crystal	symmetry	case	method	remark	result
Ge$_{24.5}$Si$_{5.1}$Bi$_{4.4}$O$_{65.9}$ glass	-	-	r²SCAN+rVV10	a learned potential made the glass; the cells have voids; this method failed its lab check; its conductivities tend to be low	Allen-Feldman thermal conductivity (600 K) 0.553 W/(m K)
tetragonal Cs$_2$YbCl$_4$	I4/mmm	(001) facet, top layer Cl, then Cs, from the bulk band edges	r²SCAN+rVV10	The ionisation energy lies outside the usual range, so it may be wrong	surface ionization energy 1.59 eV
YScMg2	P4/mmm	-	r2SCAN	-	site moments (Y) -0.06 μB; site moments (Sc) 0.21 μB
Dy10TiSi9O34	Cm	-	r2SCAN	-	formation energy -3.48 eV per atom
Zn$_{27.7}$Sn$_{11.3}$Ga$_{4.3}$O$_{56.7}$ glass	-	-	r²SCAN with HSE06's shift	a learned potential made the glass	refractive index at 633 nm 2.049
tetragonal SnCl$_2$F	I4/mmm	pressurized to 2 GPa	HSE06	-	lattice constant a 7.302 Å; lattice constant c 8.546 Å; density 3.041 g/cm³; mean distance to the nearest neighbour 2.239 Å; shortest distance from Cl to its first shell of neighbours 2.405 Å; longest distance from Cl to its first shell of neighbours 2.405 Å
BaSi7P10	P1	at 300 K	r2SCAN	-	lattice thermal conductivity (a) 5.1 W/(m K); lattice thermal conductivity (b) 4.5 W/(m K); lattice thermal conductivity (c) 4.5 W/(m K)
rock-salt RbH	-	Cd substitutional on Rb ($\mathrm{Cd_{Rb}}$)	r²SCAN+rVV10 with HSE06 band edges	-	transition level above valence band (+1/-1) 2.77 eV; transition level below conduction band (+1/-1) 1.13 eV
h-BN	P63/mmc	-4.5% biaxial strain in the (0001) plane, other dimensions held	rev-vdW-DF2	-	mean electron effective mass 0.54 electron masses
rhombohedral HgZn$_3$STe$_3$	R3m	-	SevenNet-l3i5 (machine-learned potential)	-	shear modulus (Hill average) 15.16 GPa; Young's modulus (Hill average) 40.67 GPa; elastic constant C11 63.93 GPa; elastic constant C12 32.76 GPa; elastic constant C13 27.39 GPa; elastic constant C33 82.07 GPa
YCuP	I41md	-	WC	doubtful: it includes the strain energy of another functional's geometry	formation energy -1.09 eV per atom
GeO$_2$ glass	-	Zn substitutional on Ge ($\mathrm{Zn_{Ge}}$), site average	HSE06	this method missed its lab check; a learned potential made the glass; only 3 of 6 sites gave a value	vertical level above valence band (charge -1 to 0) 0.84 eV; vertical level below conduction band (charge -1 to 0) 4.44 eV
InGaS2	I4/mcm	-	LDA	doubtful	lowest optical phonon at the zone centre (negative if imaginary) -58.77 cm⁻¹
orthorhombic K$_2$LiAlBi$_2$	Ibam	-	r²SCAN+rVV10	-	elastic constant (C11) 46.2 GPa; elastic constant (C12) 14.6 GPa; elastic constant (C13) 8.1 GPa; elastic constant (C22) 34.9 GPa; elastic constant (C23) 12.8 GPa; elastic constant (C33) 46.6 GPa
triclinic C$_9$H$_{11}$Br$_2$NO$_2$	P$\bar{1}$	-	r²SCAN+rVV10	-	nearest neighbours (H–O) 1.00 Å; nearest neighbours (C–H) 1.09 Å; nearest neighbours (C–O) 1.20 Å; nearest neighbours (C–N) 1.47 Å; nearest neighbours (C–C) 1.51 Å; nearest neighbours (C–Br) 1.94 Å
MoTiV2O8(100)	Cmm2, no. 35	9.7 Å thick film	r²SCAN+rVV10	-	density of states within about 0.2 eV of the Fermi level 0.238 states/eV per atom; spin polarisation near the Fermi level 98.53 %; largest spin moment on one atom 1.617 μB
tetragonal Sr$_8$Sb$_5$S	I$\bar{4}$	-	r²SCAN+rVV10	-	formation energy -1.39 eV per atom
tetragonal Ta$_2$NiRuSn$_2$	I$\bar{4}$2d	p-type carriers	HSE06 + SOC	-	highest power factor over relaxation time (300 K) 16 ×10¹⁰ W/(m K² s); highest power factor over relaxation time (600 K) 40 ×10¹⁰ W/(m K² s); highest power factor over relaxation time (900 K) 56 ×10¹⁰ W/(m K² s)
orthorhombic CsMoN$_2$	Pbcm	-	r2SCAN	-	elongation of the equilibrium shape 1.006; flatness of the equilibrium shape 1.02; share of the equilibrium shape on its main form of face 52 %; mean surface energy of the equilibrium shape 0.58 J/m²; formation energy of a 5 nm particle -0.487 eV per atom; sphericity of the equilibrium shape 0.86
hexagonal SrAs$_2$O$_6$	P6$_3$/mcm	-	r2SCAN	-	lattice thermal conductivity in its best direction at 300 K by the Boltzmann equation in r2SCAN 18.81 W/(m K)
trigonal CsGaZrBr$_6$	P$\bar{3}$1c	-	r²SCAN+rVV10	-	quadrupole coupling size (Ga) 2.71 MHz; highest NQR line (Ga) 1.35 MHz; field gradient Vzz (Zr) -0.28 ×10²¹ V/m²; field gradient's asymmetry (Zr) 0.00; quadrupole coupling size (Zr) 1.21 MHz; highest NQR line (Zr) 0.362 MHz
tetragonal LaCoPO	P4/nmm	(100) facet, 5.8 Å thin film	PBEsol	-	density of states within about 0.2 eV of the Fermi level 0.330 states/eV per atom; largest spin moment on one atom 0.000 μB
hexagonal YAuS$_2$	P6$_3$/mmc	(21$\bar{3}$0) facet	r2SCAN	-	surface energy 0.56 J/m²
La5Rh2In2	Cmce	-	r2SCAN	-	resistivity times mean free path along worst axis 38.4 ×10⁻¹⁶ Ω m²
monoclinic Fe$_4$OF$_6$	C2/c	-	HSE06	-	calculated band gap 3.09 eV
hexagonal NaHgAs	P6$_3$mc	-	G0W0@HSE06 with spin-orbit coupling	-	inversion energy by G0W0 (negative if inverted) -0.18 eV; margin of the class by G0W0 0.18 eV; lasting inversion energy by G0W0 0.00 eV
rhombohedral HgBiAs	R3m	(11$\bar{2}$0) facet, 8.0 Å thin film	r2SCAN	doubtful: it includes the strain energy of another functional's geometry	surface energy 0.10 J/m²
rhombohedral Mg$_2$ZnRuO$_6$	R3	-	r2SCAN	-	mean phonon frequency 361 cm-1; Debye temperature of the mean phonon frequency 693 K; widest phonon gap 23 cm-1; zero point energy 67.2 meV/atom; isochoric specific heat at 298 K 0.613 J/(g K)
tetragonal TiGaAl$_2$	I4/mmm	-	r2SCAN	-	calculated band gap 0.00 eV
CsAuBr6	P-1	-	r²SCAN+rVV10	-	field gradient Vzz (Cs) -4.80 ×10²¹ V/m²; field gradient's asymmetry (Cs) 0.28; quadrupole coupling size (Cs) 0.398 MHz; highest NQR line (Cs) 0.085 MHz
monoclinic Y$_2$InAlN$_4$	C2/m	-	PBE0	-	calculated band gap 3.36 eV
sapphire (Al$_2$O$_3$)	-	Cu–N defect pair ($\mathrm{Cu_{i}}$–$\mathrm{N_{O}}$)	PBE0	the host may rearrange around N_O–Cu_i(-2); the host may rearrange around Cu_i(-1)	binding energy (positive if they attract) (N_O(-1) + Cu_i(-1) → N_O–Cu_i(-2)) 0.28 eV